## Tl2CaNb2O7 (C2/m)
r2SCAN+rVV10 results
V$_{zz}$(Tl): -11.5 ×10²¹ V/m²
EFG asymmetry (Tl): 0.71
V$_{zz}$(Ca): 0.53 ×10²¹ V/m²
EFG asymmetry (Ca): 0.48
modulus of the calcium nuclear quadrupole coupling e²Qq/h: 0.519 MHz
maximum calcium nuclear quadrupole resonance (NQR) frequency: 0.109 MHz

## scandium zinc carbide Sc$_3$ZnC$_2$ (P6$_3$/mmc)
r2SCAN results
V$_{zz}$(Zn): 2.06 ×10²¹ V/m²
EFG asymmetry (Zn): 0.00
modulus of the zinc nuclear quadrupole coupling e²Qq/h: 6.07 MHz
maximum zinc nuclear quadrupole resonance (NQR) frequency: 1.82 MHz
V$_{zz}$(C): 1.03 ×10²¹ V/m²
EFG asymmetry (C): 0.00